Compound & Symmetry & Theory & Result \\
\hline
Cu4As & I4/m & r2SCAN & unit-cell volume 125.1 Å³; number of formula units Z 2 \\
Cr-Mn compound Cr5Mn & Cmmm & PBEsol & unit cell volume 132.5 Å³; number of atoms in the cell 12; volume per atom 11.04 Å³ \\